First-principles data

Bi<sub>2</sub>PdF<sub>8</sub> (C2/m, No. 12) / r2SCAN+rVV10 / b-axis hole effective mass: 3.0 m_0 / hole eff. mass (3° from a): 3.5 m_0 / hole eff. mass (3° from ab-plane normal): 28 m_0
WMoSe4 (P-3m1) / r2SCAN+rVV10 / effective hole mass parallel to the ab plane: 0.82 m_0 / hole mass parallel to the c-axis: 7.1 m_0
AgNb<sub>2</sub>O<sub>6</sub> (P2<sub>1</sub>/c, No. 14) / r2SCAN meta-GGA / b-axis hole effective mass: 4.4 m_0 / hole eff. mass (23° from a): 4.9 m_0 / hole eff. mass (23° from ab-plane normal): 10 m_0
SrRu(PO4)2 (C2/m) / r2SCAN meta-GGA / hole effective mass at 2° from the c axis: 5.5 m_0 / b-axis hole effective mass: 7.2 m_0 / effective mass of holes at 2° to the bc-plane normal: 29 m_0
Na2HAt (P4/nmm) / r2SCAN meta-GGA / effective hole mass parallel to the ab plane: 2.2 m_0 / hole mass parallel to the c-axis: 0.73 m_0
BaCe2MnS5 (I4/mcm) / r2SCAN meta-GGA / effective hole mass parallel to the ab plane: 22 m_0
Ba<sub>5</sub>PbS<sub>6</sub> (C2/m, No. 12) / r2SCAN+rVV10 / effective hole mass m<sub>h</sub> parallel to [10−1]: 1.2 m_0 / effective hole mass m<sub>h</sub> parallel to [101]: 11 m_0 / b-axis hole effective mass: 23 m_0
CsDy(SeO4)2 (P-3) / r2SCAN meta-GGA / effective hole mass parallel to the ab plane: 7.9 m_0 / hole mass parallel to the c-axis: 17 m_0
CsZnScS<sub>3</sub> (Cmcm, No. 63) / r2SCAN+rVV10 / m*<sub>h</sub>,a: 0.33 m_0 / hole mass parallel to the c-axis: 1.4 m_0 / b-axis hole effective mass: 9.0 m_0
Cs<sub>2</sub>TiSnO<sub>4</sub> (Pmmn, No. 59) / r2SCAN meta-GGA / b-axis hole effective mass: 1.8 m_0 / m*<sub>h</sub>,a: 3.0 m_0 / hole mass parallel to the c-axis: 14 m_0
AgICl<sub>2</sub> (C2/m, No. 12) / r2SCAN+rVV10 / b-axis hole effective mass: 0.50 m_0 / hole eff. mass (10° from ab-plane normal): 2.2 m_0 / hole eff. mass (10° from a): 5.8 m_0
C<sub>12</sub>H<sub>10</sub>Cl<sub>2</sub>N<sub>6</sub>S<sub>2</sub>Zn (C2/c, No. 15) / r2SCAN+rVV10 / b-axis hole effective mass: 1.5 m_0 / hole effective mass at 13° from the c axis: 18 m_0 / effective mass of holes at 13° to the bc-plane normal: 37 m_0
Cs<sub>2</sub>RbPaS<sub>4</sub> (P2/m, No. 10) / r2SCAN+rVV10 / hole effective mass at 19° from the c axis: 1.1 m_0 / b-axis hole effective mass: 1.2 m_0 / effective mass of holes at 19° to the bc-plane normal: 2.1 m_0
C4H16Cl4CuN6 (C2/c) / r2SCAN+rVV10 / hole effective mass at 3° from the c axis: 3.3 m_0 / effective mass of holes at 3° to the bc-plane normal: 20 m_0 / b-axis hole effective mass: 29 m_0
Na<sub>5</sub>AlS<sub>4</sub> (P2<sub>1</sub>/m, No. 11) / r2SCAN meta-GGA / effective mass of holes at 6° to the bc-plane normal: 3.2 m_0 / b-axis hole effective mass: 3.6 m_0 / hole effective mass at 6° from the c axis: 15 m_0
BaZnSi3O8 (P-1) / r2SCAN meta-GGA / m<sub>h</sub>* at 5° from [111]: 5.9 m_0 / m<sub>h</sub>* at 18° from [1−10]: 25 m_0
CdSb<sub>6</sub>S<sub>8</sub>I<sub>4</sub> (P-1, No. 2) / r2SCAN+rVV10 / m<sub>h</sub>* at 6° from [011]: 0.51 m_0 / m<sub>h</sub>* at 17° from [11−1]: 1.3 m_0 / hole eff. mass (18° from a): 2.1 m_0
Sn2OF5 (C2/m) / r2SCAN meta-GGA / b-axis hole effective mass: 1.1 m_0 / hole eff. mass (12° from a): 4.1 m_0 / hole eff. mass (12° from ab-plane normal): 13 m_0
C<sub>22</sub>H<sub>10</sub>O<sub>4</sub> (P-1, No. 2) / r2SCAN+rVV10 / hole eff. mass (15° from a): 6.3 m_0 / hole eff. mass (16° from ab-plane normal): 11 m_0 / hole effective mass at 5° from the normal to the ac plane: 36 m_0
caledonite (Pb<sub>5</sub>Cu<sub>2</sub>(CO<sub>3</sub>)(SO<sub>4</sub>)<sub>3</sub>(OH)<sub>6</sub>) / r2SCAN+rVV10 / hole mass parallel to the c-axis: 2.8 m_0 / b-axis hole effective mass: 8.9 m_0
Mg<sub>2</sub>FeSbO<sub>6</sub> (R3, No. 146) / r2SCAN+U / effective hole mass parallel to the ab plane: 5.8 m_0 / hole mass parallel to the c-axis: 5.2 m_0
CsCu<sub>2</sub>H<sub>3</sub> (Cmcm, No. 63) / r2SCAN meta-GGA / hole mass parallel to the c-axis: 0.40 m_0 / m*<sub>h</sub>,a: 5.4 m_0 / b-axis hole effective mass: 5.8 m_0
Ac3CrN5 (I4/mcm) / r2SCAN meta-GGA / effective hole mass parallel to the ab plane: 0.56 m_0 / hole mass parallel to the c-axis: 16 m_0
Rb2NaHgF6 (I4/mmm) / r2SCAN meta-GGA / effective hole mass parallel to the ab plane: 9.0 m_0 / hole mass parallel to the c-axis: 3.5 m_0